[DFT (r2SCAN)] K4Hf5O12 in P-3m1, #164, absolute temperature 300 K: heat-carrier mean free path (median) = 23 nm, median group velocity v_g of the heat carriers = 2.6 km s⁻¹, median lifetime of heat-carrying phonons = 8.5 ps
[r2SCAN+U] V3OF5 in C2/m, #12, absolute temperature 600 K: heat-carrier mean free path (median) = 9.9 nm, median group velocity v_g of the heat carriers = 3.1 km s⁻¹, median lifetime of heat-carrying phonons = 2.6 ps
[DFT (r2SCAN)] Ag5MgSbO6 in P-31c, at 600 K: heat-carrier mean free path (median) = 3.2 nm, median group velocity v_g of the heat carriers = 1.7 km s⁻¹, median lifetime of heat-carrying phonons = 1.8 ps
[DFT (r2SCAN)] MoFeSi in F-43m, #216, absolute temperature 600 K: heat-carrier mean free path (median) = 27 nm, median group velocity v_g of the heat carriers = 3.8 km s⁻¹, median lifetime of heat-carrying phonons = 7.1 ps
[DFT (r2SCAN)] monoclinic Dy2O3, absolute temperature 300 K: heat-carrier mean free path (median) = 25 nm, median group velocity v_g of the heat carriers = 2.7 km s⁻¹, median lifetime of heat-carrying phonons = 8.4 ps
[r2SCAN+U] MgFe(CO3)2 in P-1, at 300 K: heat-carrier mean free path (median) = 16 nm, median group velocity v_g of the heat carriers = 3.5 km s⁻¹, median lifetime of heat-carrying phonons = 4.5 ps
[r2SCAN+rVV10] BaGdCuTe3 in Cmcm, #63, absolute temperature 600 K: heat-carrier mean free path (median) = 7.7 nm, median group velocity v_g of the heat carriers = 1.6 km s⁻¹, median lifetime of heat-carrying phonons = 4.9 ps
[r2SCAN+U] CrF2 in P21/c, at 300 K: heat-carrier mean free path (median) = 7.3 nm, median group velocity v_g of the heat carriers = 2.6 km s⁻¹, median lifetime of heat-carrying phonons = 2.7 ps
[DFT (r2SCAN)] BaCaV2O7 in Pnma, #62, absolute temperature 300 K: heat-carrier mean free path (median) = 1.3 nm, median group velocity v_g of the heat carriers = 1.6 km s⁻¹, median lifetime of heat-carrying phonons = 0.83 ps
[DFT (r2SCAN)] CuMg2(PO4)2 in P-1, #2, absolute temperature 300 K: heat-carrier mean free path (median) = 47 nm, median group velocity v_g of the heat carriers = 3.3 km s⁻¹, median lifetime of heat-carrying phonons = 12 ps
[r2SCAN+rVV10] Ca3BiAs in Pmmn, #59, absolute temperature 300 K: heat-carrier mean free path (median) = 4.6 nm, median group velocity v_g of the heat carriers = 1.7 km s⁻¹, median lifetime of heat-carrying phonons = 3.8 ps
[r2SCAN+rVV10] TlLuSe2 in R-3m, #166, absolute temperature 300 K: heat-carrier mean free path (median) = 9.8 nm, median group velocity v_g of the heat carriers = 1.5 km s⁻¹, median lifetime of heat-carrying phonons = 7.3 ps
[DFT (r2SCAN)] MgCdO2 in Cm, #8, absolute temperature 600 K: heat-carrier mean free path (median) = 21 nm, median group velocity v_g of the heat carriers = 2.9 km s⁻¹, median lifetime of heat-carrying phonons = 9.3 ps
[r2SCAN+U] ZnMn2GaO6 in P1, #1, absolute temperature 300 K: heat-carrier mean free path (median) = 57 nm, median group velocity v_g of the heat carriers = 3.8 km s⁻¹, median lifetime of heat-carrying phonons = 13 ps
[DFT (r2SCAN)] Ca2LuRuO6 in P2_1/c, #14, absolute temperature 300 K: heat-carrier mean free path (median) = 48 nm, median group velocity v_g of the heat carriers = 3.3 km s⁻¹, median lifetime of heat-carrying phonons = 9.2 ps
[DFT (r2SCAN)] D024 TiNi3, absolute temperature 600 K: heat-carrier mean free path (median) = 8.9 nm, median group velocity v_g of the heat carriers = 2.8 km s⁻¹, median lifetime of heat-carrying phonons = 4.0 ps
[DFT (r2SCAN)] orthorhombic LaYbO3 in Pnma, #62, absolute temperature 300 K: heat-carrier mean free path (median) = 43 nm, median group velocity v_g of the heat carriers = 2.6 km s⁻¹, median lifetime of heat-carrying phonons = 14 ps
[r2SCAN+rVV10] Ca2SnS4 in Cmmm, #65, absolute temperature 600 K: heat-carrier mean free path (median) = 11 nm, median group velocity v_g of the heat carriers = 2.7 km s⁻¹, median lifetime of heat-carrying phonons = 4.5 ps
[DFT (r2SCAN)] MgTiIrGa in F-43m, #216, absolute temperature 600 K: heat-carrier mean free path (median) = 12 nm, median group velocity v_g of the heat carriers = 2.5 km s⁻¹, median lifetime of heat-carrying phonons = 4.8 ps
[DFT (r2SCAN)] La3TaO7 in P-1, at 300 K: heat-carrier mean free path (median) = 28 nm, median group velocity v_g of the heat carriers = 2.7 km s⁻¹, median lifetime of heat-carrying phonons = 10 ps
[r2SCAN+rVV10] orthorhombic SiP2 in Pbam, at 300 K: heat-carrier mean free path (median) = 120 nm, median group velocity v_g of the heat carriers = 3.3 km s⁻¹, median lifetime of heat-carrying phonons = 30 ps
[DFT (r2SCAN)] Er2(SeO3)3 in P-1, at 600 K: heat-carrier mean free path (median) = 11 nm, median group velocity v_g of the heat carriers = 2.3 km s⁻¹, median lifetime of heat-carrying phonons = 4.2 ps
[r2SCAN+rVV10] Ba2GeP2 in P2_1/c, #14, absolute temperature 300 K: heat-carrier mean free path (median) = 40 nm, median group velocity v_g of the heat carriers = 2.2 km s⁻¹, median lifetime of heat-carrying phonons = 17 ps
[r2SCAN+rVV10] Ba4In2Te2S5 in P4/mbm, #127, absolute temperature 600 K: heat-carrier mean free path (median) = 15 nm, median group velocity v_g of the heat carriers = 1.9 km s⁻¹, median lifetime of heat-carrying phonons = 6.7 ps
[r2SCAN+rVV10] Bi2SnTe4 in R-3m, at 300 K: heat-carrier mean free path (median) = 14 nm, median group velocity v_g of the heat carriers = 1.2 km s⁻¹, median lifetime of heat-carrying phonons = 12 ps
[DFT (r2SCAN)] Ca5TaN5 in Pbcm, #57, absolute temperature 300 K: heat-carrier mean free path (median) = 32 nm, median group velocity v_g of the heat carriers = 3.1 km s⁻¹, median lifetime of heat-carrying phonons = 8.6 ps
[r2SCAN+U] MnVO4 in Imma, #74, absolute temperature 300 K: heat-carrier mean free path (median) = 29 nm, median group velocity v_g of the heat carriers = 3.8 km s⁻¹, median lifetime of heat-carrying phonons = 6.7 ps
[r2SCAN+rVV10] Ba4SrTe5 in R-3m, #166, absolute temperature 600 K: heat-carrier mean free path (median) = 13 nm, median group velocity v_g of the heat carriers = 1.6 km s⁻¹, median lifetime of heat-carrying phonons = 7.2 ps
[r2SCAN+rVV10] MnPd2O6 in P-31m, #162, absolute temperature 300 K: heat-carrier mean free path (median) = 150 nm, median group velocity v_g of the heat carriers = 4.3 km s⁻¹, median lifetime of heat-carrying phonons = 26 ps
[DFT (r2SCAN)] Cu2Mg(PO4)2 in P1, #1, absolute temperature 600 K: heat-carrier mean free path (median) = 18 nm, median group velocity v_g of the heat carriers = 3.1 km s⁻¹, median lifetime of heat-carrying phonons = 4.9 ps
[r2SCAN+rVV10] RbPrTe4 in P4/nbm, #125, absolute temperature 300 K: heat-carrier mean free path (median) = 18 nm, median group velocity v_g of the heat carriers = 1.6 km s⁻¹, median lifetime of heat-carrying phonons = 9.8 ps
[r2SCAN+rVV10] InGa2As3 in Cc, #9, absolute temperature 300 K: heat-carrier mean free path (median) = 270 nm, median group velocity v_g of the heat carriers = 2.5 km s⁻¹, median lifetime of heat-carrying phonons = 100 ps